LiCaH3 [Pm-3m]
functional: QSGW with the vertex
bandgap E_g (QSGW + vertex): 3.39 eV
smallest direct gap in vertex-corrected quasiparticle self-consistent GW: 4.93 eV